[r²SCAN] Y2HfIr2In3 in #38: distance to the convex hull = 98 meV per atom, cohesive energy = 5.22 eV atom⁻¹, DOS at E_F = 0.47 per eV per atom, unenhanced Sommerfeld coefficient γ = 8.80 mJ/(mol K²), D_calc = 10.31 g/cm^3, formation energy per atom including spin-orbit coupling = -0.710 eV atom⁻¹
[PBEsol+DMFT] La2NiSe4 in #69: Sommerfeld parameter γ = 19.110 mJ/(mol K²)
[r²SCAN] Sc3Ni3In in #63: distance to the convex hull = 70 meV per atom, cohesive energy = 4.52 eV atom⁻¹, DOS at E_F = 0.61 per eV per atom, unenhanced Sommerfeld coefficient γ = 10.01 mJ/(mol K²), D_calc = 5.94 g/cm^3
[r²SCAN] Zr4InBi2 in #122: distance to the convex hull = 80 meV per atom, cohesive energy = 4.63 eV atom⁻¹, DOS at E_F = 0.79 per eV per atom, unenhanced Sommerfeld coefficient γ = 13.09 mJ/(mol K²), D_calc = 8.84 g/cm^3, formation energy per atom including spin-orbit coupling = -0.362 eV atom⁻¹
[PBEsol+DMFT] B20 CoGe in #198: Sommerfeld parameter γ = 1.632 mJ/(mol K²)
[r²SCAN] Sc3Mn3Al7Si5 in #194: distance to the convex hull = 9 meV per atom, cohesive energy = 4.37 eV atom⁻¹, DOS at E_F = 0.14 per eV per atom, unenhanced Sommerfeld coefficient γ = 5.9 mJ/(mol K²), D_calc = 3.95 g/cm^3
[r²SCAN] La6Sn2Ge in #38: distance to the convex hull = 44 meV per atom, cohesive energy = 4.51 eV atom⁻¹, DOS at E_F = 0.71 per eV per atom, unenhanced Sommerfeld coefficient γ = 14.94 mJ/(mol K²), D_calc = 6.51 g/cm^3, formation energy per atom including spin-orbit coupling = -0.732 eV atom⁻¹
[r²SCAN] TiCrAs in P-62m: distance to the convex hull = 82 meV per atom, cohesive energy = 4.31 eV atom⁻¹, DOS at E_F = 0.68 per eV per atom, unenhanced Sommerfeld coefficient γ = 4.83 mJ/(mol K²), D_calc = 6.48 g/cm^3
[r2SCAN+rVV10] BiGeTe3 in C2/m: C_v(50 K) = 77.0 J/(mol K), C_v(100 K) = 108.0 J/(mol K), C_v(200 K) = 120.0 J/(mol K), C_v(298 K) = 122.5 J/(mol K), C_v(600 K) = 124.0 J/(mol K), C_v(1000 K) = 124.5 J/(mol K)
[r²SCAN] HfRhIrSn in #216: distance to the convex hull = 120 meV per atom, cohesive energy = 6.25 eV atom⁻¹, DOS at E_F = 0.44 per eV per atom, unenhanced Sommerfeld coefficient γ = 4.12 mJ/(mol K²), D_calc = 14.47 g/cm^3, formation energy per atom including spin-orbit coupling = -0.700 eV atom⁻¹
[r2SCAN+U] Ba3Cr2MoO9 in #194: C_v(50 K) = 51 J/(mol K), C_v(100 K) = 128 J/(mol K), C_v(200 K) = 238 J/(mol K), C_v(298 K) = 296 J/(mol K), C_v(600 K) = 351 J/(mol K), C_v(1000 K) = 364 J/(mol K)
[PBEsol+DMFT] Rh3Ir in #194, lattice fixed to that of Rh3Co: Sommerfeld parameter γ = 14.296 mJ/(mol K²)
[PET-MAD, harmonic, at constant volume, on a structure that the potential relaxed and DFT didn't] AgAu5Se3 in #74: harmonic vibrational heat capacity at T = 298 K using a machine-learning force field (MLFF) = 217.8 J/(mol K)
[r2SCAN, quasi-harmonic to first order, at constant pressure, with the electrons' part, if any] TiW2Si6 in #21: r2SCAN-calculated heat capacity Cp at 300 K = 195.3 J/(mol K)
[r2SCAN, harmonic, at constant volume] Re3Ni in #221, element: Ni: C_v (r2SCAN, harmonic, T = 298 K) = 94.8 J/(mol K)
[r²SCAN] Mg8Pd2Sn in #44: distance to the convex hull = 60 meV per atom, cohesive energy = 2.60 eV atom⁻¹, DOS at E_F = 0.29 per eV per atom, unenhanced Sommerfeld coefficient γ = 7.6 mJ/(mol K²), D_calc = 3.95 g/cm^3, formation energy per atom including spin-orbit coupling = -0.315 eV atom⁻¹